[r2SCAN+rVV10] C30H30Fe2N6O11 (C2): energy above hull = 193 meV/atom, cohesive energy = 5.04 eV/atom, density = 1.61 g/cm³
[r2SCAN+rVV10] rhombohedral Li₂SnBr₆ (R3̄, No. 148): energy above hull = 0.0 meV/atom, cohesive energy = 2.95 eV/atom, density = 4.25 g/cm³, formation energy with spin-orbit coupling = -1.208 eV/atom
[r2SCAN+U] rhombohedral Tl₄PaNp₃O₁₂ (R3̄, No. 148): energy above hull = 31 meV/atom, density = 9.83 g/cm³
[r2SCAN+rVV10] triclinic SrAs₂Se₄ (P1, No. 1): energy above hull = 72 meV/atom, cohesive energy = 3.40 eV/atom, density = 4.60 g/cm³
[r2SCAN] monoclinic scandium oxyfluoride (ScOF) (P2₁/c, No. 14): energy above hull = 70 meV/atom, cohesive energy = 6.59 eV/atom, density = 3.60 g/cm³
[r2SCAN+U+rVV10] saltonseaite (K₃NaMnCl₆): energy above hull = 0.0 meV/atom, density = 2.39 g/cm³
[r2SCAN] orthorhombic Na₅MoO₄N (Cmcm, No. 63): energy above hull = 0.0 meV/atom, cohesive energy = 4.12 eV/atom, density = 3.20 g/cm³
[r2SCAN] orthorhombic sodium yttrium borohydride (NaY(BH₄)₄) (Cmcm, No. 63): energy above hull = 15 meV/atom, cohesive energy = 3.39 eV/atom, density = 1.23 g/cm³